Calculated properties

Within r²SCAN+rVV10, SiGe(110) (F-43m) covered by Si(110) (Fd-3m) (remark: not checked against measurements) is found to have a valence offset (film less substrate) of -0.42 eV and a conduction offset (film less substrate) of -0.36 eV. Experiment gives the interface of Si with Si0.5Ge0.5 a valence band offset of 240 meV (Si0.5Ge0.5's edge is the higher, film, strained, on Si0.75Ge0.25 buffer, error 60 meV, in situ x-ray photoemission) and a conduction band offset of 165 meV (Si0.5Ge0.5's edge is the higher, film, strained superlattice, on Si0.75Ge0.25 buffer, thermally activated vertical transport).
Within DFT (r2SCAN), Ti2CaTeO8 (No. 12) is found to have a field gradient Vzz (Ca) of -4.52 ×10²¹ V/m², a field gradient's asymmetry (Ca) of 0.46, a quadrupole coupling size (Ca) of 4.46 MHz, a highest NQR line (Ca) of 0.935 MHz, a field gradient Vzz (Ti) of 5.54 ×10²¹ V/m² and a field gradient's asymmetry (Ti) of 0.27.
chalcopyrite CdGeP2 was studied in DFT (r2SCAN) (remark: signs depend on the cell's orientation), where its piezoelectric stress coefficient (e14) equals 0.13 C/m² and its piezoelectric stress coefficient (e36) equals -0.06 C/m².
Within AM05, Ga6HfMg (No. 123) (remark: doubtful: it includes the strain energy of another functional's geometry) is found to have a formation energy of -0.2 eV/atom.